Calculated properties

* Ni6Si2Ge (P-6): DFT (PBE) cell volume V 103.5 Å³, number of atoms in the cell 9, volume per atom 11.50 Å³
* Si2CN4 (Aea2): PET-MAD-S 1.6+D3(BJ) (machine-learned potential) cell volume V (Z = 4) 365.3 Å³
* Ru5Co (P-6m2): SevenNet-0 (machine-learned potential) unit cell volume (Z = 1) 80.46 Å³
* ordered Mg$_{0.6}$Zn$_{0.4}$O (I4/mmm): rigid-ion Morse (force field) cell volume 186.7 Å³, number of atoms in the cell 20
* CsNa$_2$P (R3m): DFT (PBEsol) cell volume V (hexagonal axes, 12 atoms) 406.8 Å³
* Co$_3$Al$_2$B$_2$ (Cmmm): HSEsol unit cell volume 129.8 Å³, number of formula units Z 2
* CuHg$_2$ScSe$_4$ (I$\bar{4}$): ωB97X conventional cell volume 435.6 Å³, number of atoms in the cell 16
* CoCu$_2$Al$_2$ (I4/mmm): DFT (PBEsol) cell volume (10 atoms) 127.5 Å³
* InAlPAs (R3m): DFT-LDA unit cell volume (hexagonal axes) 283.1 Å³, number of formula units Z 3
* Cs3ZnF5 (I4/mcm): r2SCAN meta-GGA unit cell volume 800.3 Å³, number of atoms in the cell 36
* C$_4$H$_{12}$I$_4$N$_2$ (P$\bar{1}$): r2SCAN+SOC unit cell volume (22 atoms) 333.6 Å³, volume per atom 15.16 Å³
* SrAg$_3$ (R$\bar{3}$m): SOGGA cell volume (hexagonal axes, 12 atoms) 287.2 Å³
* ScSiGe (Cmcm): r2SCAN meta-GGA cell volume 211.1 Å³, number of formula units Z 4, volume per atom 17.59 Å³
* CaIn2PbBr6 (R3): HSE06 hybrid DFT unit cell volume (hexagonal axes, 30 atoms) 1132 Å³
* double perovskite Cs$_2$CuInBr$_6$: PBE0 unit cell volume (Z = 4) 1284 Å³
* BaLaScO$_4$ (P4/nmm): DFT (PBE) unit cell volume (14 atoms) 226.1 Å³
* SrPtSi3 (I4mm): DFT (PBEsol) volume of the conventional unit cell (Z = 2) 181.6 Å³
* cubic sodium tantalate: DFT-LDA unit cell volume 60.46 Å³, number of atoms in the cell 5
* TaNb$_2$ (Cmcm): BLYP unit cell volume 226.1 Å³, number of atoms in the cell 12, volume per atom 18.84 Å³
* La$_2$RuFeSi$_4$ (Amm2): PET-OMat-S (machine-learned potential) cell volume V 298.5 Å³, number of formula units Z 2
* tantalum pentachloride (C2/m): r2SCAN+D4 unit cell volume 1956 Å³, number of formula units Z 12
* PbFCl-type lanthanum oxyiodide: r2SCAN meta-GGA volume of the unit cell (Z = 2) 165.6 Å³
* hexagonal FeInO$_3$ (P6$_3$/mmc): r2SCAN meta-GGA cell volume 117.3 Å³, number of atoms in the cell 10
* LaRh$_3$ZnSi (P$\bar{6}$m2): r2SCAN meta-GGA cell volume V (Z = 1) 101.5 Å³